MnRuBi4 in P2/m by GGA-PBEsol (remark: another spin order may be lower) => magnetic moment 2.31 μB/formula unit
BaSrLaInO$_{5}$ in Pnma by r2SCAN meta-GGA => magnetic moment 0.00 μB/formula unit
Fe2Pd7 in P-62m by optPBE-vdW (remark: another spin order may be lower) => magnetic moment 8.46 μB/formula unit
MgCrBr6 in R-3 by r2SCAN meta-GGA (remark: another spin order may be lower) => magnetic moment 2.02 μB/formula unit